[r²SCAN] KNb2PS2 (space group P63/mmc): unit cell volume = 223.7 Å³, number of atoms in the cell = 12
[r²SCAN] Ga27AsN26 (space group I-4m2): unit-cell volume (Z = 2) = 1265 Å³